compound & symmetry & case & method & remark & result \\
\hline
Ba₂ScAlS₅ & Cmc2₁, orthorhombic & - & r2SCAN+rVV10 & - & mean Ba on-site force constant 84 N/m; mean Sc on-site force constant 134 N/m; mean Al on-site force constant 189 N/m; mean S on-site force constant 111 N/m \\
Co$_2$Rh$_5$Ir$_3$ & C2/m, monoclinic & - & r2SCAN + SOC & - & magnetocrystalline anisotropy energy per unit volume 1.22 MJ/m³; magnetic anisotropy energy (MAE) 0.51 meV per magnetic atom \\
Ba$_2$Au$_3$GaAl$_4$ & P-4m2, tetragonal & - & r2SCAN & - & absorption cross section per particle volume (C$_{abs}$/V) for a small sphere immersed in water, 400 to 700 nm 22 μm²/μm³; absorption cross section per particle volume (C$_{abs}$/V) for a small sphere immersed in water, 700 to 1350 nm 5.1 μm²/μm³ \\
La$_2$IrPd$_3$Al$_4$ & P-4m2, tetragonal & - & r2SCAN & - & principal EFG component V$_{zz}$ at the La site 2.84 ×10²¹ V/m²; electric field gradient asymmetry η at the lanthanum nucleus 0.51; absolute value of eQV_zz/h at the lanthanum nucleus 14.1 MHz; highest zero-field quadrupole resonance frequency of the La nuclei 2.95 MHz \\
Sb$_2$Se$_3$ (100)/Ca$_3$Ti$_2$O$_7$ (100) heterojunction & - & - & r2SCAN+rVV10 with HSE06 band edges & - & ΔE$_v$ (Sb$_2$Se$_3$ relative to Ca$_3$Ti$_2$O$_7$) 0.37 eV; ΔE$_c$ (Sb$_2$Se$_3$ relative to Ca$_3$Ti$_2$O$_7$) -2.32 eV \\
C$_7$H$_9$CuMo$_3$N$_5$O$_{10}$ & P2$_1$/m, monoclinic & - & r2SCAN+rVV10 & - & n(Cu 3d) per atom summed over filled states 9.2; normalized first moment of the occupied Cu 3d projected density of states about the VBM -2.22 eV; n(Mo 4d) per atom summed over filled states 3.4; normalized first moment of the occupied Mo 4d projected density of states about the VBM -4.71 eV; n(C 2p) per atom summed over filled states 2.7; normalized first moment of the occupied C 2p projected density of states about the VBM -4.69 eV \\
LaPd$_4$Au$_2$ & I4/mmm, tetragonal & - & r2SCAN & metallic, and in good metals electrons carry most of the heat & bulk modulus divided by modulus of rigidity 4.09; longitudinal sound velocity v$_L$ 3.85 km/s; transverse wave speed c$_T$ 1.65 km/s; Debye-averaged speed of sound 1.87 km/s; Debye temperature 211 K; lower limit of lattice thermal conductivity 0.57 W/(m·K) \\
Y$_2$Al$_2$Sn & P4/mbm, tetragonal & - & r2SCAN & - & ρλ figure of merit along the worst transport axis 33.3 ×10⁻¹⁶ Ω m² \\
TiSbCO$_5$ & C2/m, monoclinic & - & r2SCAN+U+rVV10 & - & average volume per atom 15.8 Å^3/atom \\
diamond-cubic silicon & - & migration of the O$_\text{Si}$–V$_\text{Si}$ pair, -2 charge state & CCSD(T) embedded in RPA+ & In HSE06 the form with 2 unpaired electrons is 0.09 eV lower, and its own barrier is 1.96 eV; HSE06's gap at that k-point is only 0.34 eV in one structure, and the RPA is unsure at small gaps; The program warned of gap_may_close; The program warned of embedding_orbital_count_uncertain and gap_may_close; this method missed its lab check & ΔE$_m$ for three-dimensional migration 1.57 eV \\
ThTe$_2$I$_2$ & C2/m, monoclinic & at 600 K & r2SCAN+rVV10 & - & ω at 50% κ$_{ph}$ accumulation (100 nm grains) 22 cm^-1; ω at 90% κ$_{ph}$ accumulation (100 nm grains) 69 cm^-1 \\
Fe$_{19}$GaN$_5$ & P4/m, tetragonal & - & r2SCAN & - & magnetisation μ$_{0M}$ 2.15 T; spin polarization at the Fermi level -67 % \\